Within r2SCAN+rVV10 with HSE06 band edges, TiO2 (112) (I41/amd)/SrCaSn (001) is found to have a valence band lineup (film measured from the substrate) of -3.77 eV and a conduction band lineup (film measured from the substrate) of -0.80 eV.